formula & space group & theory & result \\
\hline
Al2SnTe4 & I422 & r2SCAN+rVV10 & cell volume V (Z = 2) 437.4 Å³; volume per atom 31.24 Å³ \\
K2CaH4 & I4/mmm & DFT (r2SCAN) & cell volume V 273.7 Å³; number of formula units Z 2 \\
InAl₅N₆ & #6 & DFT (PBE) & cell volume V (Z = 1) 137.4 Å³ \\
Ba2Ge5Si3O18 & P-6 & r2SCAN+rVV10 & cell volume V 375.5 Å³; number of atoms in the cell 28 \\